First-principles data

| crystal | symmetry | functional | calculated energy gap [eV] |
|---|---|---|---|
| IrPb$_2$ | #12 | WC | 0.00 |